DFT results

hybrid DFT (HSE06) gives cubic B3N4Sc [P-43m] a K_0 of 282 GPa.
DFT (r2SCAN) predicts that the (110) facet of tetragonal RhSb2Ti5 [I4/mcm] (outermost layer half a layer of Ti2Sb2, subsurface 2 Ti) has a surface energy σ of 1.27 J/m^2.
DFT (PBEsol) gives trigonal AlCuW [P3_112] a density of states N(E) averaged over approximately E_F ± 0.2 eV of 0.627 states/eV per atom, an elastic modulus C11 of 223.3 GPa, an elastic modulus C12 of 163.4 GPa, an elastic modulus C13 of 129.6 GPa, an elastic modulus C33 of 334.3 GPa and an elastic modulus C44 of 67.72 GPa.
r2SCAN + spin-orbit coupling gives Ni15PtGe4 [P4/mmm] a Pt orbital magnetic moment (spin quantization axis along a) of 0.167 μ_B.
r2SCAN+rVV10 predicts that monoclinic BaCl8Na2Np [P2/m] has an effective valence band density of states (300 K) of 1.8e+20 per cm³, an energy offset ΔE to the next same-spin valence band of 0.32 eV and an energy separation between the spin-up and spin-down valence-band maxima of 0.00 eV.
DFT (r2SCAN) predicts that the O 1s level in tetragonal Bi2O9SrTa2 [I4/mmm] (reference: IrO2, in space group 136) has a VBM-referenced binding energy (BE) of 528.07 eV, a chemical shift of the core level of -1.93 eV, a core-level shift excluding final-state screening of -3.10 eV and a final-state contribution to the core-level shift of 1.17 eV.
DFT (r2SCAN) predicts that tetragonal GaNi14Ta [P4/mmm] has a Ta magnetic moment of -0.11 μ_B.
DFT (r2SCAN) gives BaIr3Sn2 [P6/mmm] a mean Bader basin volume V_Bader of Ba of 24.1 Å³, a mean Bader basin volume V_Bader of Ir of 22.9 Å³ and a mean Bader basin volume V_Bader of Sn of 16.7 Å³.
DFT (r2SCAN) predicts that tetragonal O2PbY2 [I4/mmm] has an unscreened Drude plasma energy of 4.93 eV, a smallest principal Drude plasma energy ħω_p of 0.52 eV, a lowest plasmon energy of 2.31 eV, an above-plasmon transparency window width of 0.29 eV and an α_s (opaque sample) of 44 %.
r2SCAN+D3(BJ) predicts that monoclinic Al3GaGe4Se4 [Pm] (remark: doubtful) has an average electron effective mass of 0.20 m0.
DFT (r2SCAN) predicts that BaMg3 [Cmcm] has a shear modulus G of 10.3 GPa, a modulus of elasticity of 27.0 GPa, a Poisson coefficient of 0.30, a ρ of 2.68 g/cm³, a bulk modulus of 22.6 GPa and a universal anisotropy factor A_U of 1.3.
DFT (r2SCAN) gives trigonal Be2MgN2 [P-3m1] an rms vibrational amplitude of magnesium in the c direction at 298 K of 0.062 angstrom, a √⟨u_⊥c²⟩ of Mg at 298 K of 0.061 angstrom, an rms vibrational amplitude of beryllium in the c direction at 298 K of 0.064 angstrom, a √⟨u_⊥c²⟩ of Be at 298 K of 0.065 angstrom, an rms vibrational amplitude of nitrogen in the c direction at 298 K of 0.056 angstrom and a √⟨u_⊥c²⟩ of N at 298 K of 0.055 angstrom.